First-principles data

ScPt4 [Imma, No. 74] by r²SCAN → plasma frequency 4.26 eV, rms Fermi velocity 4.23 ×10⁵ m/s, resistivity times mean free path 12.9 ×10⁻¹⁶ Ω m², lowest plasma frequency 2.98 eV, highest plasma frequency 5.35 eV, resistivity times mean free path along best axis 9.40 ×10⁻¹⁶ Ω m²
ZrIr2Au [P4/mmm, No. 123], under uniaxial strain of -2% in the [001] direction by r²SCAN → lattice constant a 4.124 Å, lattice constant c 3.791 Å, density 17.33 g/cm³, mean distance to the nearest neighbour 2.801 Å, shortest distance from Ir to its first shell of neighbours 2.801 Å, longest distance from Ir to its first shell of neighbours 2.916 Å
CdZn2(PO4)2 [P-1] by r²SCAN → mean Bader basin volume (Cd) 15.7 Å³, mean Bader basin volume (Zn) 9.8 Å³, mean Bader basin volume (P) 2.8 Å³, mean Bader basin volume (O) 14.0 Å³
Cu2MgSiSe4 [Pmn21], electrons by HSE06 with spin–orbit coupling → highest power factor over relaxation time (with a coefficient of at least 100 microvolt per K, 300 K) 1.7 ×10¹⁰ W/(m K² s), highest power factor over relaxation time (with a coefficient of at least 100 microvolt per K, 600 K) 5.3 ×10¹⁰ W/(m K² s)
Sr3Ag2Al4 [C2/m, No. 12] by r²SCAN → volume 26.9 Å³ per atom
molybdenum(IV) telluride [P-6m2, No. 187], hole transport by HSE06 with spin–orbit coupling → Seebeck coefficient at 900 K (doping 1e+18 per cm³) 624 μV/K, Seebeck coefficient at 900 K (doping 1e+19 per cm³) 457 μV/K, Seebeck coefficient at 900 K (doping 1e+20 per cm³) 266 μV/K, Seebeck coefficient at 900 K (doping 1e+21 per cm³) 124 μV/K
TaPtS5 [Cmcm], holes by r²SCAN with spin–orbit coupling (remark: The undoped crystal's own electrons and holes change the coefficient by 10 μV/K or more up to 10²⁰ per cm³ at 300 K, up to 10²¹ at 600 K and up to 10²¹ at 900 K, and the second set's often at heavier doping and lower temperature too. Those values hang on the overlap, and on giving electrons and holes the same relaxation time. r2SCAN can close a real gap. HSE06 gives these bands no gap) → Seebeck coefficient at 300 K (doping 1e+18 per cm³) 4 μV/K, Seebeck coefficient at 300 K (doping 1e+19 per cm³) 4 μV/K, Seebeck coefficient at 300 K (doping 1e+20 per cm³) 5 μV/K
Sc3Hf4N8 [R-3m, No. 166] by r²SCAN+rVV10 → mean surface energy of the equilibrium shape 1.20 J/m², share of the equilibrium shape on its main form of face 57 %, flatness of the equilibrium shape 2.86, elongation of the equilibrium shape 1, sphericity of the equilibrium shape 0.73, formation energy of a 5 nm particle -1.860 eV per atom
Sc6GaSn2 [P-62m] by r²SCAN → site moments (Ga) -0.09 μB, site moments (Sn) -0.06 μB
HgScAu [P63/mmc] by GGA-PBEsol → density of states within about 0.4 eV of the Fermi level 0.537 states/eV per atom, energy relative to the P-62m structure -29.11 meV/atom
Ba3AlS4Br [Pnma] by r²SCAN with spin–orbit coupling → r2SCAN gap with the coupling 3.56 eV
LiB2AsO6 [R-3, No. 148] by r²SCAN → energy of formation -2.10 eV per atom